compound  functional  remark  300 K min. thermal conductivity (Cahill-Pohl) [W/mK]  Cahill-Pohl minimum thermal conductivity at high temperature [W/mK]  compressional wave velocity [km/s]  transverse sound velocity [km/s]
an amorphous solid of 4.7% H, 51.9% N, 43.4% Si by atoms, at 2.8 g/cm³  r2SCAN+rVV10  a learned potential made the glass  1.5  2.3  9.68  5.77
a-SiC4 (2.629 g/cc)  r2SCAN+rVV10  a learned potential made the glass  1.7  3.0  11.2  6.51